Computed values

With r²SCAN+U shifted to the HSE06 gap, we obtain for monoclinic Na2Co2TeO6 a static refractive index n(0) of 1.83, an optical permittivity ε_opt of 3.35, a n(589 nm) of 1.87, a birefringence Δn at long wavelengths of 0.130, a Δn(589 nm) of 0.144 and a V-number of 32.
Calculations on C2H14B2N2 (P21/c) with r²SCAN+rVV10 shifted to the HSE06 gap yield a static refractive index n(0) of 1.54, an optical permittivity ε_opt of 2.37, a n(589 nm) of 1.55, a birefringence Δn at long wavelengths of 0.021, a Δn(589 nm) of 0.022 and a V-number of 62.
Calculations on O1 Pa1 Rb1 S2 (P21/m) with r²SCAN+rVV10 shifted to the HSE06 gap yield a static refractive index n(0) of 2.09, an optical permittivity ε_opt of 4.37, a n(589 nm) of 2.19, a birefringence Δn at long wavelengths of 0.256, a Δn(589 nm) of 0.325 and a V-number of 14.
Calculations on Ag2 F6 K1 Rh1 (R-3) with r²SCAN shifted to the HSE06 gap yield a static refractive index n(0) of 1.65, an optical permittivity ε_opt of 2.71, a n(589 nm) of 1.67, a birefringence Δn at long wavelengths of 0.013, a Δn(589 nm) of 0.016 and a V-number of 38.
Calculations on Cr1 Se4 U1 (P2/m) with r²SCAN+rVV10 shifted to the HSE06 gap yield a static refractive index n(0) of 3.04, an optical permittivity ε_opt of 9.25, a n(589 nm) of 3.72, a birefringence Δn at long wavelengths of 0.543, a Δn(589 nm) of 0.984 and a direct-transition absorption onset at α = 1 × 10⁴ cm⁻¹ of 1.70 eV.
As measured, In2O3 (Ia-3) has a refractive index of 1.95 (at 1250 nm) and an electronic permittivity of 4.08 (single crystal). Calculations on diindium trioxide (C2/m) with r²SCAN shifted to the HSE06 gap yield a static refractive index n(0) of 2.01, an optical permittivity ε_opt of 4.05, a n(589 nm) of 2.09, a birefringence Δn at long wavelengths of 0.022, a Δn(589 nm) of 0.010 and a direct-transition absorption onset at α = 1 × 10⁴ cm⁻¹ of 2.67 eV.
Calculations on Bi2 Er1 Na3 Se6 (C2/m) with r²SCAN+rVV10 shifted to the HSE06 gap yield a static refractive index n(0) of 2.86, an optical permittivity ε_opt of 8.20, a n(589 nm) of 3.23, a birefringence Δn at long wavelengths of 0.243, a Δn(589 nm) of 0.385 and a direct-transition absorption onset at α = 1 × 10⁴ cm⁻¹ of 2.88 eV.
Calculations on Ba2EuPaO6 (P21/c) with r²SCAN shifted to the HSE06 gap yield a static refractive index n(0) of 1.92, an optical permittivity ε_opt of 3.70, a n(589 nm) of 1.96, a birefringence Δn at long wavelengths of 0.017, a Δn(589 nm) of 0.018 and a V-number of 30.